Compound	Symmetry	Case	lab value	Theory	Remark	Result
SrVO$_{3}$ (0 1 0)	No. 11	4.0 Å slab	-	HSE06 hybrid DFT	-	conduction band minimum below the vacuum level 1.26 eV
BaPtTe	P63/mmc	-	-	r²SCAN+rVV10	-	square root of the per-axis mean-square displacement (MSD) of Ba at 0 K 0.040 Å; square root of the per-axis mean-square displacement (MSD) of Pt at 0 K 0.038 Å; square root of the per-axis mean-square displacement (MSD) of Te at 0 K 0.038 Å
trinickel boride (1 2 1)	No. 62	spin polarisation off	-	DFT-LDA	-	specific surface energy 2.95 J/m2
Ba$_{3}$SrSi$_{2}$	No. 26	p-type transport	-	HSE06 + SOC	-	largest ratio of power factor to scattering time at 300 K 7.3 ×10¹⁰ W/(m K² s); largest ratio of power factor to scattering time at 600 K 18 ×10¹⁰ W/(m K² s)
CuNiGe3O8	Cm	-0.75% biaxial strain in the (100) plane	-	HSE06 hybrid DFT	-	largest local magnetic moment (spin contribution) 1.739 μ_B; total energy per atom referenced to zero strain 1.665 meV per atom; average in-plane stress (σ$_{xx}$ + σ$_{yy}$)/2 (tensile > 0) -3.475 GPa
AgNiTe$_{2}$	No. 166	-	-	HSE06 hybrid DFT	-	computed band-gap energy 0.00 eV
Rb3GdBr2Cl4	C2	-	-	r²SCAN+rVV10 shifted to the HSE06 gap	-	n$_{∞}$ 1.54; electronic part of the relative permittivity (ε$_{el}$) 2.36; n(589 nm) 1.55; birefringence in the long-wavelength limit 0.013; Δn(589 nm) 0.014; Abbe's number 50
Tl2SiF6	Fm-3m	-	density 5.72 g/cm³	r2SCAN meta-GGA	-	modulus of rigidity (G) 6.2 GPa; Young's modulus of elasticity 17.2 GPa; ν 0.39; D$_{calc}$ 6.08 g/cc; bulk modulus −V(∂P/∂V) 25.6 GPa; A$_{U}$ 0.00
Ag$_{2}$GeTe$_{2}$S	No. 36	pressurized to 1 GPa	-	GGA-PBEsol	-	cell volume per atom 26.5 Å³ per atom
Y3Co2Ag	P4/mmm	-	-	r2SCAN meta-GGA	-	volume scaling exponent of the magnetic moment 1.13; bulk modulus −V(∂P/∂V) 72.9 GPa
Zn$_{2}$SnSiAs$_{4}$	No. 82	-	-	HSE06 hybrid DFT	-	computed widest band gap in the vicinity of the Fermi level 1.400 eV; computed energy gap between occupied and unoccupied states 1.400 eV
Rb$_{2}$KCl$_{3}$	No. 71	-	-	r²SCAN+rVV10	-	electron occupation of the 4p subshell per rubidium atom 6.0; centroid of the occupied Rb 4p PDOS (E$_{VBM}$ = 0) -8.13 eV; electron occupation of the 3p subshell per potassium atom 6.0; centroid of the occupied K 3p PDOS (E$_{VBM}$ = 0) -10.91 eV; electron occupation of the 3p subshell per chlorine atom 5.8; centroid of the occupied Cl 3p PDOS (E$_{VBM}$ = 0) -0.37 eV
Pd$_{3}$VTe$_{4}$	No. 215	-	-	r²SCAN+rVV10	-	imaginary part of the interband dielectric function at 0.5 eV 47; imaginary part of the interband dielectric function at 0.75 eV 18; imaginary part of the interband dielectric function at 1 eV 18; imaginary part of the interband dielectric function at 1.25 eV 25; imaginary part of the interband dielectric function at 1.5 eV 16; imaginary part of the interband dielectric function at 2 eV 8.3
Mg$_{2}$YPd$_{3}$	No. 123	neutral O interstitial (O$_{\mathrm{i}}$), 24-atom simulation cell, with respect to the elemental phases	-	HSE06 hybrid DFT	doubtful: it includes the strain energy of another functional's geometry	E$_{f}$ -4.00 eV
Mg$_{3}$YLu$_{2}$Rh$_{2}$Au	No. 38	-	-	PET-OMat-S (machine-learned potential)	-	cell volume per atom 20.9 Å³ per atom
LiInNpCl$_{6}$	No. 163	-	-	r²SCAN+U	-	energy above the hull (EAH) 122 meV per atom; D$_{calc}$ 3.48 g/cc